Simulation summary

Task: estimate the DFT (r2SCAN) result for La3Ir2PtZn3 (P-62m).
Answer: absorption of a small sphere in water (400 to 700 nm) 16 μm²/μm³ and absorption of a small sphere in water (700 to 1350 nm) 4.5 μm²/μm³